First-principles data

Crystal & Symmetry & Functional & Result \\
\hline
ZrNb$_7$ & R-3m & DFT (r2SCAN) & cell volume (hexagonal axes) 891.4 Å³; number of formula units Z 6 \\
Ga$_2$Al$_2$P$_3$Sb & R3m & r2SCANh & cell volume V (hexagonal axes) 535.6 Å³; number of formula units Z 3 \\
Ir3PtGe6 & R3 & DFT (r2SCAN) & volume of the conventional unit cell (hexagonal axes) 547.8 Å³; number of formula units Z 3 \\
AgCu$_2$In$_4$ & R-3m & DFT (PBEsol) & unit-cell volume (hexagonal axes) 425.7 Å³; number of formula units Z 3 \\
Sr2MgCdAl8 & Immm & DFT (r2SCAN) & unit cell volume 540.7 Å³; number of formula units Z 2; volume per atom 22.53 Å³ \\
diamond cubic Si & Fd-3m & MS2 & unit cell volume 160.7 Å³; number of atoms in the cell 8 \\
NaAlSi & P4/nmm & DFT (LDA) & conventional cell volume (Z = 2) 119.3 Å³; volume per atom 19.88 Å³ \\
In3Al4P7 & R3m & PET-OMAD-S (machine-learned potential) & unit-cell volume (hexagonal axes, 42 atoms) 943.8 Å³; volume per atom 22.47 Å³ \\
HfZrO4 & Cmmm & r2SCAN+rVV10 & cell volume V (12 atoms) 151.6 Å³ \\
PtCuAl & P-3m1 & EAM (force field) & unit-cell volume (Z = 2) 81.30 Å³ \\
C15 Laves phase TaV$_2$ & - & DFT (PBE) & unit cell volume 362.6 Å³; number of atoms in the cell 24 \\
SrHfP2 & R-3m & DFT (r2SCAN) & unit cell volume (hexagonal axes) 272.8 Å³; number of atoms in the cell 12; volume per atom 22.73 Å³ \\
Sc$_2$HfS$_4$ & Cmmm & DFT (r2SCAN) & unit cell volume (14 atoms) 276.0 Å³ \\
FeAl & Imma & DFT (r2SCAN) & unit cell volume 102.0 Å³; number of formula units Z 4 \\
Hf$_7$ZrSi$_2$C$_4$ & Cm & DFT (r2SCAN) & volume of the conventional unit cell 434.5 Å³; number of formula units Z 2 \\
Ni$_3$OF$_5$ & Pm & r2SCAN+U & unit-cell volume (Z = 2) 198.4 Å³; volume per atom 11.02 Å³ \\
Sc$_2$ZrN$_2$ & Immm & PET-OMat-S (machine-learned potential) & unit cell volume 143.3 Å³; number of formula units Z 2; volume per atom 14.33 Å³ \\
Mg$_4$In$_2$Ga$_5$ & P2/m & DFT (r2SCAN) & cell volume (11 atoms) 219.4 Å³ \\
hexagonal InGaO$_3$ & P6$_3$/mmc & PET-OMat-S (machine-learned potential) & unit cell volume 120.1 Å³; number of formula units Z 2 \\
ordered NiSb$_{0.5}$P$_{0.5}$ & P2$_1$/m & r2SCAN+rVV10 & unit-cell volume 119.4 Å³; number of atoms in the cell 8; volume per atom 14.92 Å³ \\
Sr$_2$ThIr$_8$PbGe$_6$Si$_2$ & P4mm & DFT (r2SCAN) & unit cell volume 368.8 Å³; number of formula units Z 1; volume per atom 18.44 Å³ \\
SrAg$_2$Al$_2$ & P4/nmm & DFT (r2SCAN) & unit cell volume (Z = 2) 219.9 Å³; volume per atom 21.99 Å³ \\
B$_2$NAs & P-6m2 & DFT (LDA) & cell volume 51.43 Å³; number of atoms in the cell 4 \\
ZrGeSi$_4$N$_8$ & Pm & GFN1-xTB (tight binding) & volume of the unit cell 167.5 Å³; number of formula units Z 1; volume per atom 11.97 Å³ \\